First-principles data

[optB88-vdW] monoclinic Sn2PtLa (P21/m): density of states within about 0.4 eV of the Fermi level = 0.390 states/eV per atom
[DFT-PBEsol] FeCoPt2Ni2 (P-6m2), 1 + 1 superlattice: density of states within about 0.4 eV of the Fermi level = 0.989 states/eV per atom, spin polarisation near the Fermi level = -57.63 %, largest spin moment on one atom = 2.878 μB, orbital moment of the most magnetic element = 0.045 μB
[DFT (LDA)] AlB2-type TiB2 (P6/mmm), Cr(Ti) defect, 25% Cr: density of states within about 0.4 eV of the Fermi level = 0.322 states/eV per atom, spin polarisation near the Fermi level = 8.14 %, net spin moment of the cell = 0.821 μB, largest spin moment on one atom = 0.745 μB
[DFT-PBEsol] orthorhombic In2AlRh (Pnma): density of states within about 0.4 eV of the Fermi level = 0.370 states/eV per atom, energy of mixing from RhIn3 and RhAl3 in the Pnma structure = 94.37 meV/atom
[DFT-PBEsol] trigonal Al3PdCo2Zr3 (P31m), V(Al)⁰ defect, 27-atom cell: density of states within about 0.4 eV of the Fermi level = 0.658 states/eV per atom
[HISS] tetragonal Ru7Ge2Si5 (P4/mmm): density of states within about 0.4 eV of the Fermi level = 0.095 states/eV per atom
[vdW-DF-cx] Ca2Zn4AlGe3 (P-4m2), neutral Ge vacancy (4-fold site), 40-atom cell: density of states within about 0.4 eV of the Fermi level = 0.223 states/eV per atom
[LAK] trigonal Al3Cu2 (P-3m1), Pb(Cu) defect, 1 in 12: density of states within about 0.4 eV of the Fermi level = 0.257 states/eV per atom
[HISS] hexagonal Zn4Mg6Ba (P-6m2), V(Mg)⁰ defect (11-fold site), 33-atom cell: density of states within about 0.4 eV of the Fermi level = 0.366 states/eV per atom
[DFT-PBEsol] La2Ni3AlGe4 (C222), In substituting for Ge (site 1 of 3), 1 in 12: density of states within about 0.4 eV of the Fermi level = 0.436 states/eV per atom
[DFT (r2SCAN)] trigonal AgCo (P-3m1), Cd(Ag) defect (site 3 of 3), 4.17% Cd (remark: doubtful: the cells may differ in a second way, such as a distortion that only some of them made, so their differences needn't come from the stated change): density of states within about 0.4 eV of the Fermi level = 0.646 states/eV per atom, spin polarisation near the Fermi level = -57.07 %, net spin moment of the cell = 46.12 μB, largest spin moment on one atom = 2.091 μB
[PBEsol+SOC] orthorhombic Pd2NbTa (Pmma), 1 + 1 superlattice: density of states within about 0.4 eV of the Fermi level = 0.725 states/eV per atom
[LAK] cubic BiNi4In4Sb3 (P-43m): density of states within about 0.4 eV of the Fermi level = 0.369 states/eV per atom
[optB88-vdW] hexagonal Rh6ScP4 (P-6): density of states within about 0.4 eV of the Fermi level = 0.478 states/eV per atom
[DFT-PBEsol] Ir4Mn (C2/m), at 2 GPa: density of states within about 0.4 eV of the Fermi level = 0.945 states/eV per atom, largest spin moment on one atom = 2.183 μB
[DFT-PBEsol] monoclinic Cu4Hf3Si4 (C2/m), Cu(Hf)⁰ defect (6-fold site), 33-atom cell: density of states within about 0.4 eV of the Fermi level = 0.338 states/eV per atom
[hybrid DFT (HSE06)] monoclinic GaIn3S4Te2 (Cm), As(S) defect (site 4 of 4), 1 in 12: density of states within about 0.4 eV of the Fermi level = 0.141 states/eV per atom
[DFT-PBEsol] La5Rh2Au (Fmmm), neutral Rh vacancy (site 1 of 2), 32-atom cell: density of states within about 0.4 eV of the Fermi level = 1.181 states/eV per atom
[hybrid DFT (HSE06)] hexagonal Al3MnY3SiGe (P-6), spins alternating (0001) planes: density of states within about 0.4 eV of the Fermi level = 0.255 states/eV per atom, largest spin moment on one atom = 3.729 μB
[hybrid DFT (HSE06)] BaCuSi (P213), Cs substituting for Ba, 1 in 8: density of states within about 0.4 eV of the Fermi level = 0.454 states/eV per atom
[HSE06+D3(BJ)] trigonal Pt4S3Se5 (P3m1), +3% biaxial strain in the (0001) plane, other dimensions held (remark: doubtful: it relaxed to a cell whose proportions differ from the given one's by over 8%): density of states within about 0.4 eV of the Fermi level = 0.163 states/eV per atom, energy relative to the unstrained cell = 30.00 meV/atom, mean in-plane stress, positive in tension = 8.259 GPa
[DFT-PBEsol] tetragonal Al3Sc5 (I4/mcm): density of states within about 0.4 eV of the Fermi level = 1.097 states/eV per atom
[DFT (r2SCAN)] monoclinic SnCd4Se5 (C2/m), V(Se)⁰ defect (site 3 of 3), 30-atom cell: density of states within about 0.4 eV of the Fermi level = 0.160 states/eV per atom
[MS-PBEl] tetragonal Ru3Ta2La (P4/mmm), Ru(i)⁰ defect, 24-atom cell: density of states within about 0.4 eV of the Fermi level = 0.610 states/eV per atom